First-principles data

compound & symmetry & theory & result \\
\hline
CrNi₃B₅ (chromium nickel boride) & Cmcm & r2SCAN & unit cell volume (Z = 4) 282.6 Å³ \\
bcc Ta & - & PBE & cell volume V (2 atoms) 36.53 Å³ \\
Ag & Fm-3m & PET-OMat-S (machine-learned potential) & conventional cell volume 71.44 Å³; number of atoms in the cell 4; volume per atom 17.86 Å³ \\
BiNbO₄ (bismuth niobium oxide) & P1̄ & r2SCAN & unit cell volume (24 atoms) 329.1 Å³ \\
B2 ScRh & Pm-3m & PBEsol & unit cell volume (Z = 1) 32.32 Å³ \\
CdZn₂SeTe₂ & P3m1 & PBEsol & unit cell volume (Z = 1) 167.0 Å³ \\
CuRu3Al2 & P-3m1 & PBEsol & volume of the conventional unit cell (6 atoms) 77.68 Å³ \\
KVCl6 & F-43m & r2SCAN & cell volume V 902.5 Å³; number of formula units Z 4; volume per atom 28.20 Å³ \\
Ca-Au-In compound Ca₂AuIn₈ & P4/mmm & r2SCAN & conventional cell volume 277.0 Å³; number of atoms in the cell 11 \\
HfTaNb₄N₆ (hafnium tantalum niobium nitride) & P3m1 & MACE-MPA-0 (machine-learned potential) & cell volume (Z = 1) 132.6 Å³ \\
Cs₂Fe₂HfO₃(PO₄)₂ & R3 & HSE06 & volume of the unit cell (hexagonal axes, Z = 3) 934.7 Å³; volume per atom 17.31 Å³ \\
Z-phase TaCrN & P4/nmm & PBEsol & unit cell volume 65.19 Å³; number of formula units Z 2 \\
NaCuMgSiS₄ & Pc & r2SCAN & volume of the conventional unit cell (Z = 2) 332.6 Å³; volume per atom 20.79 Å³ \\
In₂Ga₂AlP₅ (indium gallium aluminum phosphide) & R3m & GFN1-xTB (tight binding) & cell volume (hexagonal axes, 30 atoms) 705.2 Å³; volume per atom 23.51 Å³ \\
SnNb₂O₆ (tin niobium oxide) & C2/c & BEEF-vdW & unit cell volume 490.0 Å³; number of atoms in the cell 36; volume per atom 13.61 Å³ \\
Cu2InGaSe4 & I-4 & PET-OMAD-S (machine-learned potential) & cell volume 364.4 Å³; number of atoms in the cell 16; volume per atom 22.77 Å³ \\
gamma TiAl & - & PET-OMAD-S (machine-learned potential) & unit cell volume 31.55 Å³; number of atoms in the cell 2; volume per atom 15.77 Å³ \\
AlB₇N₈ & Pmm2 & r2SCAN+D3(BJ) & unit cell volume (16 atoms) 153.0 Å³ \\
TiNiSi-type MnCoGe & - & r2SCAN & volume of the unit cell (12 atoms) 155.6 Å³ \\
CsNaCdO₂ (cesium sodium cadmium oxide) & C2/m & PBEsol & volume of the unit cell (Z = 4) 383.3 Å³; volume per atom 19.17 Å³ \\
NaCl-type CeTe & - & SevenNet-0 (machine-learned potential) & volume of the conventional unit cell 259.1 Å³; number of formula units Z 4 \\
CaMg₂NAs & P4/mmm & AM05 & unit-cell volume (5 atoms) 85.91 Å³ \\
MnBr₃ (manganese bromide) & Fddd & r2SCAN+rVV10 & volume of the unit cell (Z = 16) 1721 Å³ \\
CaNi2AlO6 & C2 & r2SCAN+rVV10 & cell volume (20 atoms) 226.2 Å³ \\
Ca₂Cu₃AuAs₄ (calcium copper gold arsenide) & P4̄m2 & r2SCAN & unit cell volume 184.4 Å³; number of formula units Z 1 \\
Au & Im3̄m & PET-MAD-S 1.6 (machine-learned potential) & unit cell volume 35.64 Å³; number of atoms in the cell 2 \\
CoNiAl2 & I4/mmm & r2SCAN & unit-cell volume 184.2 Å³; number of formula units Z 4; volume per atom 11.51 Å³ \\
Hf₃Ta₂W₂B₆C₄ & P6̄m2 & r2SCAN & unit cell volume 174.6 Å³; number of formula units Z 1; volume per atom 10.27 Å³ \\
In₄AlAs₂Sb₃ & Imm2 & LDA & volume of the conventional unit cell 600.8 Å³; number of formula units Z 2 \\
YNiSi (yttrium nickel silicide) & Pnma & r2SCAN & unit cell volume (12 atoms) 203.5 Å³ \\
RaSrHf₂O₆ (radium strontium hafnium oxide) & Cmmm & r2SCAN & volume of the unit cell (40 atoms) 576.8 Å³; volume per atom 14.42 Å³ \\
MgSnO2 & P4mm & LDA & unit cell volume 67.48 Å³; number of formula units Z 1; volume per atom 16.87 Å³ \\